LAK run on WAg2Cu in P4/mmm finished: mean atomic volume = 16.3 Å3/atom
r2SCAN run on Cu2Al in No. 65 finished: mean atomic volume = 12.4 Å3/atom
r2SCAN run on Mn3FeAsP3 in No. 6 finished: net magnetization = 0.00 μB per atom
r2SCAN+rVV10 run on AuGeSe3 in P-1 finished: calculated band gap = 1.16 eV
r2SCAN+rVV10 run on Bi3In3Se8 in No. 166 finished: density of states at the Fermi energy including spin-orbit interaction = 0.29 per eV per atom
r2SCAN+rVV10 run on Ba2HgS5 in Pnma finished: me* = 0.98 m0
r2SCAN+U run on CuMn2(PO4)3 in No. 2, T = 300 K finished: percentage ratio of third-order to harmonic forces under classical thermal sampling = 14, Γ_4ph as a percentage of Γ_total for heat-carrying phonons = 18, Wigner coherence term as a percentage of total κL = 48
HSE06 run on Sr5GeP2 in P21/c finished: calculated band gap = 0.78 eV
PBEsol run on Sc4PSe3 in No. 221 finished: mean atomic volume = 19.2 Å3/atom
PET-OMat-S (machine-learned potential) run on YLuSi2 in No. 38 finished: K0 = 90 GPa
r2SCAN run on Sc3Pt2Au in No. 123, (1 1 0) surface plane, Sc3Pt2Au-terminated, with Sc3Pt2Au beneath finished: work function φ = 3.59 eV
r2SCAN run on CsCl-type ZrCo finished: lattice constant a = 3.209 Å; vs measured: a = 3.197 Å (B2)
r2SCAN with HSE06 band edges run on Cu2HfTe2Se in No. 12, antisite Cu on the Hf sublattice, at the defect's most favorable μ limit (remark: further charges may be stable) finished: formation energy with the Fermi level at midgap = 1.01 eV
r2SCAN run on YScPd2Bi2 in No. 6 finished: calculated band gap = 0.21 eV
r2SCAN with HSE06's shift run on glassy Si0.68B0.32OxNy (N/(N+O) = 0.5) (remark: a learned potential made the glass) finished: calculated band gap energy by the Tauc method = 4.841 eV, refractive index at 633 nm = 1.717
HSE06 run on SrAu2SnS4 in No. 23 finished: electronic part of the relative permittivity (εel) = 5.94, n = 2.44, refractive index anisotropy (Δn) = 0.326, sub-bandgap reflectance = 0.175, electronic polarizability αe = 29.6 Å³ per formula unit
r2SCAN run on Pd8CuSi2 in No. 71 finished: DOS at EF = 0.37 per eV per atom
r2SCAN run on Nb2Pd2Pt in No. 71 finished: nearest-neighbour Nb–Pd distance = 2.76 Å, smallest platinum–platinum separation d_min = 2.78 Å
r2SCAN run on La12Ga5Al in No. 71 finished: plasma frequency = 1.40 eV, r.m.s. Fermi speed = 1.68 ×10⁵ m/s, product of resistivity and mean free path = 46.9 ×10⁻¹⁶ Ω m², minimum plasma energy ħω_p = 1.31 eV, maximum Drude plasma frequency = 1.51 eV, figure of merit ρλ along the optimal transport axis = 41.3 ×10⁻¹⁶ Ω m²
r2SCAN+D3(BJ) run on InSbS in No. 12, sheet, 2-layer finished: energy of cleavage = 0.32 J m-2
vdW-DF-cx run on ordered Ta0.5Nb0.5W in No. 47 finished: mean atomic volume = 16.6 Å3/atom
TM run on MnAu2In in No. 47 finished: mean density of states in a window of roughly ±0.4 eV centred on EF = 0.477 states/eV per atom, maximum atom-resolved spin moment = 3.856 μB
r2SCAN+rVV10 run on trigonal Si3N4(10-10)/LaFeO3(100) stack finished: separation work = 3.39 J m-2, shortest interatomic distance across the interface = 1.65 Å, potential step due to the interface dipole = 3.12 eV
PBEsol+SOC run on LiLaSn2 in No. 63 finished: unscreened plasma energy ħω_pl = 2.9 eV, vF,rms = 0.52 ×10⁶ m/s, N(EF) for both spins = 0.29 per eV per atom, total e–ph coupling constant = 0.38, electron–phonon transport coupling constant λtr = 0.37, phonon energy ħω where cumulative λtr(ω) reaches λtr/2 = 9.0 meV